Simulation summary

CuAu-I ordered InGaAs2 (P-4m2, No. 115), complex of a vacancy on the gallium sublattice and zinc at the gallium position (V_Ga–Zn_Ga), ordered alloy by HSE06 (remark: Zn_Ga–v_Ga(-1) can rearrange into a lower defect; Zn_Ga–v_Ga can rearrange into a lower defect; shallow levels aren't counted) → most positive stable charge state -1 e
Zr3S4Te2 (P-3m1, No. 164), -1% biaxial strain parallel to (0001) by r²SCAN+rVV10 → average DOS within approximately ±0.2 eV of the Fermi level 0.227 states/eV per atom, total energy per atom referenced to zero strain 2.244 meV atom⁻¹, average in-plane normal stress (+ tensile, − compressive) -1.422 GPa
BaPd5Ge2 (Immm, No. 71) by r2SCAN → unscreened plasma frequency 3.88 eV, Fermi velocity vF (rms) 4.80 ×10⁵ m/s, electrical resistivity times electron MFP 16.7 ×10⁻¹⁶ Ω m², ωp,min 3.31 eV, largest intraband plasma frequency 4.69 eV, ρλ along the most favorable axis 12.3 ×10⁻¹⁶ Ω m²
V4Pd (Fmmm, No. 69), P = 4 GPa by SevenNet-l3i5 (machine-learned potential) → atomic volume 13.6 A^3/atom
Sr2CaO3 (Fddd, No. 70), p-type carriers by r²SCAN with spin–orbit coupling → thermoelectric power at 900 K and a carrier density of 1e+18 cm⁻³ 856 μV/K, thermoelectric power at 900 K and a carrier density of 1e+19 cm⁻³ 658 μV/K, thermoelectric power at 900 K and a carrier density of 1e+20 cm⁻³ 460 μV/K, thermoelectric power at 900 K and a carrier density of 1e+21 cm⁻³ 264 μV/K
Tl2HgSnTe4 (I-42m) by r²SCAN with spin–orbit coupling (remark: The undoped crystal's own electrons and holes change the coefficient by 10 μV/K or more up to 10¹⁸ per cm³ at 300 K, up to 10¹⁹ at 600 K and up to 10²⁰ at 900 K, and the second set's often at heavier doping and lower temperature too. Those values, of which some even have their sign reversed, hang on the gap, and on giving electrons and holes the same relaxation time. r2SCAN usually makes a gap too narrow. HSE06 gives these bands a gap of 0.38 eV) → σ/τ at zero doping and T = 300 K 0.062 ×10¹⁸ per Ω m s, σ/τ at zero doping and T = 600 K 0.86 ×10¹⁸ per Ω m s, σ/τ at zero doping and T = 900 K 2.6 ×10¹⁸ per Ω m s
HoNiIn (P-62m, No. 189), without spin polarization by r2SCAN → formation energy from the elements -0.57 eV/atom
In2Ga2AlAs5 (I-4m2, No. 119), (100) face, 8.2 Å thick layer by vdW-DF3-opt1 → surface electron affinity (EA) 4.19 eV